Computed values

Q: What does r2SCAN+rVV10 give for a KF(100)/Bi2Te3(0001) junction?
A: The W_sep is 0.168 J/m2, the minimum interfacial distance is 3.61 Å and the interface dipole barrier is -0.374 eV.

Task: estimate the r2SCAN+rVV10 result for F-43m AlP(110) on Fd-3m Bi2Sn2O7(110).
Answer: W_sep 1.43 J/m2, minimum interfacial distance 1.71 Å and interface dipole barrier 0.763 eV

Task: estimate the r2SCAN+rVV10 result for a LaGaO3(110)/MoSe2(0001) junction.
Answer: W_sep 0.36 J/m2, minimum interfacial distance 3.13 Å and interface dipole barrier -0.11 eV

Q: What does r2SCAN+rVV10 give for a BaZrO3(110)/TiCoSb(110) junction?
A: The W_sep is 2.30 J/m2, the minimum interfacial distance is 1.87 Å and the interface dipole barrier is -1.09 eV.

Task: estimate the r2SCAN+rVV10 result for Cmc21 SrBi2Ta2O9(100) on P42/nmc HfO2(001).
Answer: W_sep 2.10 J/m2, minimum interfacial distance 2.07 Å and interface dipole barrier -0.01 eV

Task: estimate the r2SCAN+rVV10 result for a Na(110)/ZrGe(001) junction.
Answer: W_sep 1.02 J/m2, minimum interfacial distance 2.92 Å and work function difference (film minus the substrate) -0.935 eV

Task: estimate the r2SCAN+rVV10 result for a KCl(100)/Ca2AsI(10-14) junction.
Answer: W_sep 0.572 J/m2, minimum interfacial distance 2.89 Å and interface dipole barrier -1.61 eV

Task: estimate the r2SCAN+rVV10 result for a CoS2(100)/c-BN(100) junction (remark: this method failed a lab check: work of separation).
Answer: W_sep 0.88 J/m2

Task: estimate the r2SCAN+rVV10 result for P213 RhSi(110) on Pnma LaLuO3(001), fit 2 (remark: this method failed a lab check: work of separation).
Answer: W_sep 1.77 J/m2

Q: What does r2SCAN+rVV10 give for a hexagonal Co(0001)/CdCl2(0001) junction, fit 2 (remark: this method failed a lab check: work of separation)?
A: The W_sep is 0.333 J/m2.

Task: estimate the r2SCAN+rVV10 result for a Tl(10-11)/monoclinic ZrO2(11-1) junction (remark: this method failed a lab check: work of separation).
Answer: W_sep 0.532 J/m2

Q: What does r2SCAN+rVV10 give for F-43m NbRuSb(100) on P4/nmm LaOF(001)?
A: The W_sep is 1.25 J/m2, the minimum interfacial distance is 2.16 Å and the interface dipole barrier is 0.213 eV.